Fm-3m Ar(110) on Cmc21 Bi2SiO5(100); r²SCAN+rVV10 with HSE06 band edges; valence band offset (Ar relative to Bi2SiO5) -2.87 eV; conduction band offset (Ar relative to Bi2SiO5) 3.80 eV